DFT results

Q: What does r2SCAN give for tetragonal ThCd2Sn (P4/mmm)?
A: The field gradient Vzz (Sn) is 28.3 ×10²¹ V/m² and the field gradient's asymmetry (Sn) is 0.00.

Q: What does HISS give for cubic Nb3Rh (Fm-3m)?
A: The lowest optical phonon at the zone centre (negative if imaginary) is 180.1 cm⁻¹.

Task: estimate the r2SCAN result for tetragonal MgGa2SiN4 (I-42m).
Answer: distance to the next valence band 0.48 eV

Q: What does PBEsol give for tetragonal Ni5Pd2Cu (P4/mmm)?
A: The shear modulus is 79 GPa and the Young's modulus is 211 GPa.

Task: estimate the r²SCAN+rVV10 shifted to the HSE06 gap result for monoclinic Tl2AgPaTe4 (P2/m).
Answer: refractive index at 589 nm (along b) 3.60, refractive index at 589 nm (perpendicular to the bc plane) 3.75 and refractive index at 589 nm (along c) 4.08

Q: What does PET-OMat-S (machine-learned potential) give for Sr3Rh7Cu2 (R-3m)?
A: The elastic constant C44 is 42.41 GPa, the Poisson's ratio (Hill average) is 0.332, the longitudinal speed of sound in a polycrystal is 4.473 km/s, the transverse speed of sound in a polycrystal is 2.241 km/s and the elastic Debye temperature is 284.4 K.

Q: What does r²SCAN+rVV10 give for Pb4Te3I2 (C2/m)?
A: The mean Bader basin volume (Pb) is 27.7 Å³, the mean Bader basin volume (Te) is 42.9 Å³ and the mean Bader basin volume (I) is 49.1 Å³.

Q: What does LDA give for hexagonal MgPdGa (P-6m2)?
A: The formation energy is -0.59 eV/atom.